DFT results

Within r2SCAN+rVV10 and r2SCAN, Ba₂Ag₂AsP (P6̄m2) is found to have an electron–LO-phonon coupling constant α_e of 0.801, a polaron binding energy E_pol (electron) of 18 meV, an electron effective mass including polaronic renormalisation of 0.54 m_0, a hole Fröhlich coupling constant of 0.494, an E_bind of the hole polaron of 11 meV and an effective mass of the hole polaron of 0.21 m_0.
Within r2SCAN with HSE06 band edges, interstitial H in MgSeO4 (Cmcm) is found to have a (+/0) charge transition level above the VBM of 3.60 eV, a (+/0) charge transition level below the CBM of 1.74 eV, a (0/−) charge transition level above the VBM of 3.89 eV and a (0/−) charge transition level below the CBM of 1.45 eV.
AlO(OH) (Pmn21) was studied in r2SCAN0, where its C33 equals 376 GPa, its C44 equals 174 GPa and its C66 equals 138 GPa.
Al₂Np₂O₅ (P4/mmm) was studied in r2SCAN meta-GGA, where its magnitude of the Np spin magnetic moment with spin-orbit coupling equals 3.48 μB.
ErIrH6 (R-3m) was studied in r2SCAN meta-GGA (remark: 4f moments left out), where its magnetic moment equals 0.00 μ_B/atom.
SrZn₂In₃ (C2/m) was studied in r2SCAN meta-GGA, where its ω_p equals 4.30 eV, its √⟨v_F²⟩ equals 7.31 ×10⁵ m/s, its interconnect figure of merit ρλ equals 21.4 ×10⁻¹⁶ Ω m², its lowest plasma frequency ω_p equals 2.37 eV, its largest intraband plasma frequency equals 5.00 eV and its ρ × λ (best axis) equals 16.4 ×10⁻¹⁶ Ω m².
C₁₆H₁₇NO₄SZn (P2₁) was studied in r2SCAN+rVV10, where its bulk modulus B equals 12 GPa.
Tl₂AgAsCl₆ (I4/m) was studied in r2SCAN+rVV10, where its number of electrons in occupied 6s states per Tl atom equals 2.0, its barycentre of the filled part of the Tl 6s band referenced to the valence band edge E_v equals -4.20 eV, its number of electrons in occupied 6p states per Tl atom equals 0.7, its number of electrons in occupied 4d states per Ag atom equals 9.8, its barycentre of the filled part of the Ag 4d band referenced to the valence band edge E_v equals -2.78 eV and its number of electrons in occupied 4s states per As atom equals 2.0.
BaSrTe₂ (R3̄m) was studied in r2SCAN+rVV10 and r2SCAN, where its electron–LO-phonon coupling constant α_e equals 1.57, its polaron binding energy E_pol (electron) equals 30 meV, its electron effective mass including polaronic renormalisation equals 0.51 m_0, its hole Fröhlich coupling constant equals 1.78, its E_bind of the hole polaron equals 34 meV and its effective mass of the hole polaron equals 0.74 m_0.
A neutral vacancy on the sulfur sublattice (V_S) in Be₂Hg₂STe₃ (Pmm2) (32-atom cell, from the pure elements) was studied in r2SCAN meta-GGA, where its defect formation enthalpy ΔH_f equals 1.50 eV.
Ni₂Mo₃O₈ (P6₃mc) was studied in r2SCAN+U, where its volumetric mass density equals 6.23 g/cm³ and its signed distance to the hull of all other phases (positive above) equals 127 meV atom⁻¹.
Within r2SCAN meta-GGA, Cs₂CaCd₂Se₄ (C2/m) (remark: without LO-TO splitting) is found to have a top zone-centre optical mode of 214 cm-1.
Mg₃Ir₃Zn₂B (P6̄2m) was studied in r2SCAN meta-GGA, where its DOS at E_F with SOC equals 0.18 per eV per atom and its atomisation energy per atom including spin-orbit effects equals 4.15 eV/atom.
Ra₂H₃Cl (P3̄m1) was studied in r2SCAN meta-GGA, where its average volume per atom equals 22.8 Å^3/atom.
Mn₂Ni₃Ir₃ (Pmmm) was studied in r2SCAN meta-GGA, where its L* equals 84, its CIELAB a* equals 1, its CIE b* equals -1 and its CIE 1976 a,b chroma equals 2.
Within r2SCAN+rVV10, Ba₂LaGaSe₅ (P1̄) is found to have a bulk/shear modulus ratio of 1.87, a P-wave velocity V_P of 3.41 km s⁻¹, a transverse acoustic velocity of 1.91 km s⁻¹, a Debye velocity of 2.12 km s⁻¹, a Debye characteristic temperature of 202 K and a glass limit of κ_lat of 0.41 W/(m K).
Within HSE06 hybrid DFT, Bi₄O₉ (R3̄m) is found to have a calculated band-gap energy of 1.90 eV.
The (0001) surface of Ti2Ge (P-62m) was studied in r2SCAN meta-GGA, where its specific surface energy equals 2.04 J/m2.
Within r2SCAN meta-GGA, ZrCu₃Si₂ (C2/m) is found to have a mean interband ε″ (800–2500 nm) of 31.
Ti2TaPt (Ama2) was studied in r2SCAN meta-GGA, where its bulk modulus B equals 194 GPa.
RbEuSiS₄ (P2₁2₁2₁) (at 300 K) was studied in r2SCAN+rVV10, where its lattice thermal conductivity κ_L in the a direction equals 0.90 W/(m K), its lattice thermal conductivity along the b axis equals 1.1 W/(m K) and its κ_L,c equals 0.45 W/(m K).
Within r2SCAN meta-GGA, Fe2VGa (P4/mmm) is found to have a formation energy from the elements of -0.10 eV/atom.
LiBi3O4Br2 (Amm2) was studied in r2SCAN meta-GGA, where its average volume per atom equals 19.2 Å^3/atom.
RbGeBr₃ (R3m) was studied in r2SCAN + SOC, where its r²SCAN energy gap with spin-orbit interaction equals 0.90 eV. As measured, RbGeBr3 (perovskite) has a band gap of 2.74 eV.